Calculations on a Nb_Hf center in 1T-hafnium disulfide with r2SCAN+rVV10 with HSE06 band edges yield a transition level ε(+1/0) measured from the VBM of 1.06 eV, a donor ionization energy (+1/0) of 0.79 eV, an acceptor ionization energy (0/−1) of 1.41 eV and a transition level ε(0/−1) measured down from the CBM of 0.45 eV.
With r2SCAN shifted to the HSE06 gap, we obtain for Rb2Sc2In2O7 (P-31m) a long-wavelength index of refraction of 1.89, an optical dielectric constant of 3.59, an index of refraction n for 589 nm light of 1.94, an optical anisotropy Δn in the long-wavelength limit of 0.053, a birefringence at 589 nm of 0.061 and an Abbe number of 29.
With DFT-LDA, we obtain for LaNi4Al (Cmmm) an average DOS within approximately ±0.2 eV of the Fermi level of 0.428 states/eV per atom.
With SevenNet-0 (machine-learned potential), we obtain for BaTaNO2 (Imma) an E_f of -2.41 eV per atom.